Within r2SCAN+rVV10, Li2MnBr6 in R-3, #148 is found to have a unit cell volume (hexagonal axes, Z = 3) of 658.0 Å³ and a volume per atom of 24.37 Å³.
Within r²SCAN, TaNiCu4 in F-43m, #216 is found to have a unit cell volume (24 atoms) of 294.7 Å³.
V5NbC2N4 in Amm2, #38 was studied in PBEsol, where its unit cell volume equals 227.5 Å³, its number of formula units Z equals 2 and its volume per atom equals 9.480 Å³.
Within PBEsol, anti-CdI2-type Ta2C is found to have a unit cell volume of 40.91 Å³ and a number of formula units Z of 1.
Within r²SCAN, ε-NbN is found to have a unit cell volume of 86.96 Å³ and a number of atoms in the cell of 8.
Hf5FeZn4 in P4/mmm, #123 was studied in r²SCAN, where its unit cell volume (10 atoms) equals 173.1 Å³.
Mg2TiSn(SO4)6 in R3, #146 was studied in r2SCANh, where its unit cell volume (hexagonal axes) equals 1354 Å³ and its number of formula units Z equals 3.
Within LDA, Zr3SiO8 in I-42m, #121 is found to have a unit cell volume of 248.6 Å³, a number of formula units Z of 2 and a volume per atom of 10.36 Å³.